compound	space group	method	remark	result
3R β-diindium triselenide	-	PBE+D3(BJ)	-	volume of the conventional unit cell (hexagonal axes, 15 atoms) 374.2 Å³; volume per atom 24.95 Å³
Al1 Ga1 In2 Sb4	P3m1	GGA-PBE	-	conventional cell volume 266.0 Å³; number of formula units Z 1; volume per atom 33.26 Å³
As2 Ga3 N1	Imm2	optB88-vdW	-	volume of the unit cell (Z = 2) 233.7 Å³
NaCl-type sodium iodide	-	GGA-PBEsol	-	unit cell volume (8 atoms) 262.9 Å³; volume per atom 32.87 Å³
iridium monoboride	Pnma	optB88-vdW	doubtful	cell volume 93.35 Å³; number of formula units Z 4
Co1 Sb1 Zr2	P2_1/m	PET-OMat-S (machine-learned potential)	-	volume of the unit cell (8 atoms) 159.2 Å³; volume per atom 19.90 Å³
rock-salt magnesium sulphide	Fm-3m	MACE-MPA-0+D3(BJ) (machine-learned potential)	-	unit cell volume 136.0 Å³; number of formula units Z 4; volume per atom 17.00 Å³
Ge1 Nb1 Pd1	P-6m2	SCAN	-	unit cell volume 46.78 Å³; number of formula units Z 1
Pd2 Sb1 Te1	P-6m2	r2SCAN meta-GGA	-	volume of the unit cell (4 atoms) 85.04 Å³
O8 V1 W1 Zr2	Cmmm	WC	-	unit cell volume (Z = 2) 284.9 Å³
tetraberyllium boride	P4/nmm	r2SCAN, at 300 K with vibrations	-	cell volume 80.10 Å³; number of atoms in the cell 10
Ge1 O6 Ti1 Zn2	R3	BEEF-vdW	-	unit cell volume (hexagonal axes) 310.6 Å³; number of formula units Z 3